Task: estimate the r2SCAN+rVV10 result for GdOI (P4/nmm, no. 129).
Answer: sizes of spin moments (with spin-orbit coupling, Gd) 6.83 μB

Task: estimate the DFT (r2SCAN) result for PuBaO₃ (Pm3̄m, no. 221).
Answer: sizes of spin moments (with spin-orbit coupling, Pu) 3.42 μB

Q: What does r2SCAN+rVV10 give for MnSbTe3 (Pnma)?
A: The sizes of spin moments (with spin-orbit coupling, Mn) is 4.04 μB and the net spin moment (with spin-orbit coupling) is 4.02 μB per formula unit.

Task: estimate the r2SCAN+U result for Mn₃LuRa₄O₁₂ (R3̄m, no. 166).
Answer: sizes of spin moments (with spin-orbit coupling, Mn) 2.52 μB and net spin moment (with spin-orbit coupling) 8.02 μB per formula unit

Q: What does DFT (r2SCAN) give for PtRhRuNi (I4̄m2, no. 119)?
A: The sizes of spin moments (with spin-orbit coupling, Ni) is 0.41 μB.

Task: estimate the r2SCAN+rVV10 result for VPuCsS₄ (P2₁/m, no. 11).
Answer: sizes of spin moments (with spin-orbit coupling, Pu) 4.53 μB, sizes of spin moments (with spin-orbit coupling, V) 0.93 μB and net spin moment (with spin-orbit coupling) 5.84 μB per formula unit

Q: What does r2SCAN+U give for ZrNp₃Rb₂O₁₂ (R3̄m, no. 166)?
A: The sizes of spin moments (with spin-orbit coupling, Np) is 0.95 μB.

Q: What does DFT (r2SCAN) give for Mn2GeTe2F2 (P-4m2)?
A: The sizes of spin moments (with spin-orbit coupling, Mn) is 4.26 μB.

Q: What does DFT (r2SCAN) give for IrInBa₂O₆ (C2/m, no. 12)?
A: The sizes of spin moments (with spin-orbit coupling, Ir) is 0.72 μB, the sizes of spin moments (with spin-orbit coupling, O) is 0.10 μB and the net spin moment (with spin-orbit coupling) is 1.72 μB per formula unit.

Q: What does DFT (r2SCAN) give for HfZr2Co2 (P4/mbm)?
A: The sizes of spin moments (with spin-orbit coupling, Co) is 1.15 μB.

Task: estimate the r2SCAN+rVV10 result for CuYbK₂Cl₆ (Fm3̄m, no. 225).
Answer: sizes of spin moments (with spin-orbit coupling, Yb) 0.53 μB, sizes of spin moments (with spin-orbit coupling, Cu) 0.26 μB and net spin moment (with spin-orbit coupling) 0.89 μB per formula unit

Task: estimate the DFT (r2SCAN) result for Hf2AuAl3 (R-3m).
Answer: sizes of spin moments (with spin-orbit coupling, Hf) 0.21 μB and net spin moment (with spin-orbit coupling) 0.69 μB per formula unit

Q: What does DFT (r2SCAN) give for PuSrO₂Cl (P2₁/m, no. 11)?
A: The sizes of spin moments (with spin-orbit coupling, Pu) is 3.96 μB and the net spin moment (with spin-orbit coupling) is 4.86 μB per formula unit.

Q: What does DFT (r2SCAN) give for ZrNi2Ir (P4/mmm)?
A: The sizes of spin moments (with spin-orbit coupling, Ni) is 0.24 μB and the net spin moment (with spin-orbit coupling) is 0.42 μB per formula unit.

Task: estimate the DFT (r2SCAN) result for PtCd₂K₃O₆ (C2/m, no. 12).
Answer: sizes of spin moments (with spin-orbit coupling, Pt) 0.21 μB and net spin moment (with spin-orbit coupling) 0.69 μB per formula unit

Task: estimate the DFT (r2SCAN) result for IrPtO₄ (P2/m, no. 10).
Answer: sizes of spin moments (with spin-orbit coupling, Ir) 0.33 μB